Computed values

formula & space group & case & method & remark & result \\
\hline
Cd$_2$HgS$_2$Te & Imm2 & -1.5% (010) biaxial strain & DFT-HSE06 & - & longest distance from Hg to its first shell of neighbours 2.781 Å; strain normal to the (010) plane 1.438 % \\
Ge$_4$Ru & P3$_1$21 & - & DFT-r2SCAN & - & density of states within about 0.4 eV of the Fermi level 0.399 states/eV per atom; shear modulus (Hill average) 43.59 GPa; Young's modulus (Hill average) 115.6 GPa; elastic constant C11 151.3 GPa; elastic constant C12 90.72 GPa; elastic constant C13 76.62 GPa \\
Ca2IrP2 & C2/m & - & DFT-r2SCAN & - & bulk modulus 80 GPa \\
AuCuIn$_2$Se$_4$ & I$\bar{4}$2m & - & r²SCAN+rVV10 & - & interband ε2 (0.5 eV) 4.6; interband ε2 (0.75 eV) 4.1; interband ε2 (1 eV) 3.9; interband ε2 (1.25 eV) 4.5; interband ε2 (1.5 eV) 6.0; interband ε2 (2 eV) 5.3 \\
tetragonal BaTiO$_3$(100) with a Ba$_2$ZnN$_2$(001) overlayer, fit 4 & - & - & r²SCAN+rVV10 & - & work of separation 1.34 J/m²; shortest distance across 1.82 Å; interface dipole -2.21 eV \\
S$_3$SrTe & P2$_1$/m & - & r²SCAN+rVV10 & - & hole mass (at 11° from [10−1]) 0.51 m_e; hole mass (at 15° from [101]) 0.76 m_e; hole mass (along b) 1.4 m_e \\
Ag$_2$GeLaSi & I4mm & +2.4% (001) biaxial strain & DFT-PBEsol & without LO-TO splitting & highest zone-center phonon 354 cm⁻¹ \\
BaSO4-type sodium tetrahydroborate & - & - & DFT-r2SCAN & - & mean on site force constant (Na) 26 N/m; mean on site force constant (B) 502 N/m; mean on site force constant (H) 143 N/m \\
C$_4$Mg$_3$O$_{12}$Sr & R32 & - & DFT-r2SCAN & signs depend on the cell's orientation & ions' part of the Pockels coefficient (r11) -0.48 pm/V; ions' part of the Pockels coefficient (r41) 1.03 pm/V \\
C$_2$SiTa$_2$Zr & P6$_3$mc & lattice parameters set to ZrTa$_2$AlC$_2$ values & DFT-PBEsol & - & density of states within about 0.4 eV of the Fermi level 0.381 states/eV per atom \\
Mn$_2$SnV & Fm$\bar{3}$m & Sn-119 Moessbauer spectrometry & DFT-r2SCAN & - & isomer shift against CaSnO3 or SnO2 (Sn) 1.32 mm/s; quadrupole splitting (Sn) 0.00 mm/s \\
Ba$_3$Ge$_4$Pd$_4$ & Immm & - & DFT-r2SCAN & - & colour CIELAB (L*) 77; colour CIELAB (a*) -1; colour CIELAB (b*) 20; colour CIELAB (C*) 20 \\
C$_{11}$H$_9$AgClN$_3$S & P$\bar{1}$ & - & r²SCAN with spin–orbit coupling & - & r2SCAN gap with the coupling 2.92 eV \\
BrCaPYb & R3m & - & r²SCAN+rVV10 & - & volume 25.6 Å³ per atom \\
ZnTe(100)/Ba$_2$In$_2$O$_5$(100) interface & - & - & r²SCAN+rVV10 with HSE06 band edges & - & valence offset (film less substrate) 0.16 eV; conduction offset (film less substrate) 0.01 eV \\
Pt$_4$W & I4/m & - & PET-OMAD-S (machine-learned potential) & - & elastic constant C44 138.2 GPa; Poisson's ratio (Hill average) 0.332; longitudinal speed of sound in a polycrystal 4.441 km/s; transverse speed of sound in a polycrystal 2.225 km/s; elastic Debye temperature 301.5 K \\